compound; symmetry; case; measured; method; calculated band gap [eV]
KLuZnS3; Cmcm; -; -; HSE06; 3.73
V2Cu3Ga8; I-43d; -; -; r2SCAN; 0.00
ThPaSi2O8; I-4m2; -; -; HSE06; 3.03
In3B7N10; P-6; -; -; HSE06; 0.67
ytterbium rhodium silicide; I4/mmm; -; band gap = 0 eV (a metal, no gap); HSE06; 0.00
CO2; Pbcn; at 1 GPa; -; HSE06+D3; 8.41
La3Ti4O12; Pnma; -; -; HSE06; 0.42
Ta4Ni9Cu3; Pmm2; -; -; r2SCAN; 0.00
SrAu3Sn3; Pmmn; (010) surface, 11.2 Å film; -; HSEsol; 0.00
La5TiSe4; I4/m; -; -; HSE06; 0.00
NbCu2CoAl2; Pmma; [010] axis strained uniaxially by -2%; -; HSE06; 0.00
Sc2Fe2CSn2; C2/m; -; -; HSE06; 0.00